Computed values

Within r²SCAN+rVV10, Ba$_2$SrTe$_3$ (No. 164) (T/K = 300) is found to have a cubic forces at classical thermal displacements percent of harmonic of 20, a four phonon percent of heat carrying phonons scattering of 16 and a tunnelling percent of conductivity of 2.
Within r²SCAN, La2Cu2O5 (P42/m) (at 600 K) is found to have a cubic forces at classical thermal displacements percent of harmonic of 24, a four phonon percent of heat carrying phonons scattering of 7 and a tunnelling percent of conductivity of 16.
Sr6YMn(BO3)6 (P-1) (at 600 K) was studied in r²SCAN+U, where its cubic forces at classical thermal displacements percent of harmonic equals 20, its four phonon percent of heat carrying phonons scattering equals 15 and its tunnelling percent of conductivity equals 43.
Within r²SCAN, Co$_{21}$Ga$_2$B$_6$ (No. 225) (T/K = 300) is found to have a cubic forces at classical thermal displacements percent of harmonic of 18, a four phonon percent of heat carrying phonons scattering of 9 and a tunnelling percent of conductivity of 10.
Within r²SCAN+U, manganese orthostannate (Mn$_2$SnO$_4$) (No. 74) (T/K = 300) is found to have a cubic forces at classical thermal displacements percent of harmonic of 18, a four phonon percent of heat carrying phonons scattering of 5 and a tunnelling percent of conductivity of 3.
yttrium iodide (YI$_3$) (No. 148) (T/K = 300) was studied in r²SCAN+rVV10, where its cubic forces at classical thermal displacements percent of harmonic equals 21, its four phonon percent of heat carrying phonons scattering equals 18 and its tunnelling percent of conductivity equals 9.
Ca$_2$BrClF$_2$ (No. 99) (T/K = 300) was studied in r²SCAN+rVV10, where its cubic forces at classical thermal displacements percent of harmonic equals 17, its four phonon percent of heat carrying phonons scattering equals 9 and its tunnelling percent of conductivity equals 6.
Within r²SCAN+rVV10, Mn2GeSe4 (I-42m) (at 300 K) is found to have a cubic forces at classical thermal displacements percent of harmonic of 20, a four phonon percent of heat carrying phonons scattering of 16 and a tunnelling percent of conductivity of 2.
Within r²SCAN+rVV10, digallium pentatelluride (Ga$_2$Te$_5$) (No. 87) (T/K = 600) is found to have a cubic forces at classical thermal displacements percent of harmonic of 26, a four phonon percent of heat carrying phonons scattering of 13 and a tunnelling percent of conductivity of 5.
Within r²SCAN, magnesium sulfide (MgS) (No. 160) (T/K = 600) is found to have a cubic forces at classical thermal displacements percent of harmonic of 29, a four phonon percent of heat carrying phonons scattering of 23 and a tunnelling percent of conductivity of 3.
Within r²SCAN+U, Sr3CuFe2O8 (Pmm2) (at 300 K) is found to have a cubic forces at classical thermal displacements percent of harmonic of 19, a four phonon percent of heat carrying phonons scattering of 18 and a tunnelling percent of conductivity of 27.
Within r²SCAN, CrAsTe (No. 198) (T/K = 300) is found to have a cubic forces at classical thermal displacements percent of harmonic of 16, a four phonon percent of heat carrying phonons scattering of 4 and a tunnelling percent of conductivity of 1.